DFT results

crystal & symmetry & case & theory & remark & result \\
\hline
hexagonal Ta2Mn3Si & No. 194 & (10-10) facet, 12.5 Å slab & HISS & doubtful: the cells may be in different spin or electronic states, so their differences needn't come from the stated change & spin polarisation near the Fermi level -0.53 % \\
TiAu2 & I4/mmm & - & N12 & doubtful: the run may have ended in a false, metastable or unconverged electronic or spin state & spin polarisation near the Fermi level 0.78 %; largest spin moment on one atom 0.014 μB \\
VPt2S4Te2 & C2/m & - & MVS & doubtful & spin polarisation near the Fermi level 80.11 % \\
orthorhombic Co6Li2CdSi3 & No. 65 & using the Co6Zn2CdSi3 cell parameters & EV93 & - & spin polarisation near the Fermi level -9.82 %; largest spin moment on one atom 0.196 μB \\